Calculated properties

1. SrRaO2 (space group R-3m): r2SCAN meta-GGA unit cell volume (hexagonal axes, 12 atoms) 242.2 Å³
2. CuNiWTi (space group P4mm): PET-OMat-S (machine-learned potential) cell volume (Z = 1) 54.85 Å³, volume per atom 13.71 Å³
3. beta-gallium selenide (space group P63/mmc): PBEsol+D3(BJ) unit-cell volume (8 atoms) 184.2 Å³
4. molybdenum pentoxide (space group I-4): r2SCAN+U volume of the unit cell 945.7 Å³, number of formula units Z 10
5. Ga5Mn2 (space group P4/mbm): PET-OMat-S (machine-learned potential) volume of the conventional unit cell 208.5 Å³, number of atoms in the cell 14
6. B2 MgPd: EAM (force field) cell volume (2 atoms) 35.90 Å³
7. Zn6Al3GaO12 (space group Pm): DFT (PBE) unit-cell volume 243.7 Å³, number of formula units Z 1
8. monoclinic CaSi2O5: SevenNet-l3i5 (machine-learned potential) unit-cell volume (Z = 4) 331.8 Å³
9. MoGdBa2O6 (space group C2/m): r2SCAN+U cell volume V (20 atoms) 303.2 Å³
10. SnPt6Zr (space group P4/mmm): r2SCAN+rVV10 unit cell volume (8 atoms) 129.0 Å³, volume per atom 16.12 Å³
11. Ce3Ba2O8 (space group C2/m): r2SCAN meta-GGA cell volume V 498.7 Å³, number of atoms in the cell 26
12. NbMnAs2 (space group P-3m1): MACE-MPA-0 (machine-learned potential) volume of the conventional unit cell (Z = 1) 67.79 Å³
13. calcium metaniobate (space group P-31m): r2SCAN meta-GGA unit cell volume (9 atoms) 119.7 Å³, volume per atom 13.30 Å³
14. TaCs3Se3Te (space group Cmc21): DFT (PBEsol) cell volume 1313 Å³, number of atoms in the cell 32
15. rock-salt TiN (space group Fm-3m): DFT (PBE) unit-cell volume 76.63 Å³, number of formula units Z 4
16. Ti3Si (space group Pm-3m): PET-OMat-S (machine-learned potential) volume of the unit cell 62.14 Å³, number of atoms in the cell 4
17. GaAuPdSn (space group P3m1): SevenNet-l3i5 (machine-learned potential) volume of the unit cell (4 atoms) 81.43 Å³
18. AuLa (space group Pnma): HSE06+D3 unit cell volume 208.7 Å³, number of formula units Z 4
19. CuNiPtSc (space group Pmmm): r2SCAN+SOC volume of the conventional unit cell 55.70 Å³, number of formula units Z 1
20. In3Fe2 (space group P-3m1): PET-OMat-S (machine-learned potential) unit-cell volume 97.21 Å³, number of atoms in the cell 5
21. Sr7CuZr8B16O48 (space group P1): DFT (PBEsol) volume of the unit cell (80 atoms) 948.0 Å³, volume per atom 11.85 Å³
22. Au2RhBa6O (space group P21/c): r2SCAN meta-GGA unit cell volume (Z = 2) 689.0 Å³, volume per atom 34.45 Å³
23. WZrTi2Si4 (space group Pm): PET-OMat-S (machine-learned potential) volume of the unit cell (Z = 1) 122.6 Å³
24. LiNaAl2Se4 (space group Amm2): HSE06 hybrid DFT volume of the conventional unit cell 398.7 Å³, number of atoms in the cell 16, volume per atom 24.92 Å³